When Ir2HfAl (P4/mmm) is calculated with r2SCAN, the ε″ (interband, 3 eV) is 21 and the ε″ (interband, 5 eV) is 13.

When MgCo2Ga (#123) is calculated with r2SCAN, the ε″ (interband, 0.5 eV) is 33, the ε″ (interband, 0.75 eV) is 19, the ε″ (interband, 1 eV) is 22, the ε″ (interband, 1.25 eV) is 23, the ε″ (interband, 1.5 eV) is 26 and the ε″ (interband, 2 eV) is 19.

When MgGa7 (#225) is calculated with r2SCAN, the ε″ (interband, 0.5 eV) is 242, the ε″ (interband, 0.75 eV) is 149, the ε″ (interband, 1 eV) is 130, the ε″ (interband, 1.25 eV) is 65, the ε″ (interband, 1.5 eV) is 34 and the ε″ (interband, 2 eV) is 15.

When Zr2Ni3Si5 (#72) is calculated with r2SCAN, the ε″ (interband, 0.5 eV) is 67, the ε″ (interband, 0.75 eV) is 52, the ε″ (interband, 1 eV) is 41, the ε″ (interband, 1.25 eV) is 32, the ε″ (interband, 1.5 eV) is 26 and the ε″ (interband, 2 eV) is 21.

We ran r2SCAN on La2AuAl6Si4 (R-3m) and found that its ε″ (interband, 0.5 eV) is 13, its ε″ (interband, 0.75 eV) is 24, its ε″ (interband, 1 eV) is 17, its ε″ (interband, 1.25 eV) is 12, its ε″ (interband, 1.5 eV) is 13 and its ε″ (interband, 2 eV) is 17.

When AgAu2Zn2 (P4/mbm) is calculated with r2SCAN, the ε″ (interband, 3 eV) is 8.1 and the ε″ (interband, 5 eV) is 3.4.

When FeNi2Ga3 (#123) is calculated with r2SCAN, the ε″ (interband, 0.5 eV) is 83, the ε″ (interband, 0.75 eV) is 51, the ε″ (interband, 1 eV) is 34, the ε″ (interband, 1.25 eV) is 25, the ε″ (interband, 1.5 eV) is 21 and the ε″ (interband, 2 eV) is 17.

When Pt5AgGe (#123) is calculated with r2SCAN, the ε″ (interband, 0.5 eV) is 84, the ε″ (interband, 0.75 eV) is 56, the ε″ (interband, 1 eV) is 37, the ε″ (interband, 1.25 eV) is 29, the ε″ (interband, 1.5 eV) is 28 and the ε″ (interband, 2 eV) is 20.